Calculated properties

Within r2SCAN+rVV10, cubic cesium sodium hafnium chloride CsNaHfCl6 (F-43m) is found to have an occupied Cs p-band center of -5.80 eV and an offset of the lower chlorine p-band edge above the upper cesium p-band edge of 2.68 eV.

Within a learned potential, harmonic, on a structure that the potential relaxed and DFT didn't, tetragonal rubidium gold hafnium fluoride Rb3AuHfF6 (P4/mbm) (element: Rb) is found to have a wavenumber of the lowest-lying q = 0 optical phonon computed with an ML potential (negative for an unstable mode) of -42 1/cm, a MLIP highest zone-center phonon frequency without the non-analytical correction of 588 1/cm, a MLIP-predicted frequency of the softest cell-doubling mode (negative for an unstable mode) of -54 1/cm, a most negative phonon frequency (MLIP, 0 if no imaginary modes) of -54 1/cm and a highest phonon frequency from a machine-learned interatomic potential of 588 1/cm.